Computed values

formula; symmetry; method; result
Pb8Sn2Se6Te3S; Pm; PBEsol; "unit cell volume (20 atoms) 583.0 Å³; volume per atom 29.15 Å³"
CsCl-type ZrZn; -; PBEsol; unit cell volume (2 atoms) 35.75 Å³
Sc2ZrNi4Si4; Immm; PBE; "unit cell volume 314.4 Å³; number of formula units Z 2"
ZrSH2; R3m; PBEsol; "unit cell volume (hexagonal axes) 131.5 Å³; number of formula units Z 3"
YTiTaO6; P-31c; HSE06; "unit cell volume 222.8 Å³; number of atoms in the cell 18; volume per atom 12.38 Å³"
B2 CoSi; -; MS2; unit cell volume (Z = 1) 21.13 Å³
Au2NiIn; Pmmm; PBE; unit cell volume (Z = 1) 67.49 Å³
In4P2AsSb; R3m; PBE+D4; "unit cell volume (hexagonal axes) 690.1 Å³; number of formula units Z 3; volume per atom 28.76 Å³"
zircon-type LuVO4; -; PET-MAD-S 1.6+D3(BJ) (machine-learned potential); "unit cell volume 303.2 Å³; number of atoms in the cell 24"
Al2B2SbAs3; Cm; HISS; "unit cell volume 305.2 Å³; number of atoms in the cell 16"
HfZr3Ga4Sb4; I4mm; PET-OMAD-S (machine-learned potential); "unit cell volume 502.0 Å³; number of formula units Z 2"
1T-NbTe2; P-3m1; LDA; "unit cell volume 74.70 Å³; number of atoms in the cell 3; volume per atom 24.90 Å³"
Ni5In2Si4O16; C2/m; r2SCAN+U; unit cell volume (Z = 2) 545.4 Å³
Ag3NiAl4; P4/mmm; MACE-MPA-0 (machine-learned potential); unit cell volume (Z = 1) 123.3 Å³
Mn2CuPb; F-43m; PBEsol; unit cell volume (16 atoms) 244.2 Å³
NbSi5C3Ge3; P3m1; PBE; "unit cell volume (Z = 1) 193.2 Å³; volume per atom 16.10 Å³"